Computed values

At the r2SCAN+U shifted to the HSE06 gap level, Li3Mn3Ti2O10 in P-1 shows a long-wavelength refractive index of 2.12, an ε∞ of 4.49, a refractive index at a wavelength of 589 nm of 2.21, a Δn(λ → ∞) of 0.192, a Δn(589 nm) of 0.236 and an Abbe value of 14.

According to r2SCAN shifted to the HSE06 gap, SrYb2O4 in Pnma has a long-wavelength refractive index of 1.84, an ε∞ of 3.38, a refractive index at a wavelength of 589 nm of 1.86, a Δn(λ → ∞) of 0.032, a Δn(589 nm) of 0.033 and an Abbe value of 56.

According to SCAN+rVV10, ordered Mg0.5Hg0.5Te in C2/c has a formation energy per atom of -0.5 eV per atom.

At the HSE06 + SOC level, ZrTiSe4 in P2/m shows an undoped conductivity-to-relaxation-time ratio in the third most conductive principal direction at 300 K of 0.0034 ×10¹⁸ per Ω m s, an undoped conductivity-to-relaxation-time ratio in the third most conductive principal direction at 600 K of 0.17 ×10¹⁸ per Ω m s and an undoped conductivity-to-relaxation-time ratio in the third most conductive principal direction at 900 K of 0.91 ×10¹⁸ per Ω m s.

At the r2SCAN+U level, SrMnB2O5 in Pbca shows an energy separation to the next valence band of the same spin of 0.00 eV.

According to r2SCAN+rVV10, amorphous Si75Zr17B8 oxide (remark: a learned potential made the glass; the cells have voids) has a high-frequency dielectric constant ε∞ of 2.42 and a relative permittivity εr (static) of 5.01.

At the r²SCAN level, the (1 1 0) facet of intermetallic Ir5Pt in P4/mmm (film thickness 3.8 Å) shows an electron work function of 5.9 eV.

According to HSE06, Na2B2ZrO6 in R-3m has a cell volume per atom of 12 Å³ per atom.

According to r²SCAN, TlIn(SeO4)2 in C2/m has a calculated direct gap Eg^dir of 3.71 eV and a calculated electronic band gap Eg with SOC included of 3.42 eV.

According to r²SCAN, intermetallic CaAu2GaAl in P4/nmm has a formation energy per atom of -0.7 eV per atom.

At the r2SCAN, against HSE06's band edges level, Fe replacing Mo (FeMo) in Zn2Mo3O8 (zinc molybdenum oxide) in P63mc shows a donor energy level below the bottom of the conduction band of 2.24 eV, an acceptor ionisation energy (EA − EV) of 1.56 eV, a depth of the defect's deepest level from the nearer band edge of 1.36 eV, a defect emission peak energy of 0.86 eV and a defect capture barrier Eb (classical) of 0.26 eV.

At the DD-r2SCANH level, Li4Ca3Si2N6 in C2/m shows a bandgap difference (lowest direct − fundamental, DD-r2SCANH) of 0.23 eV.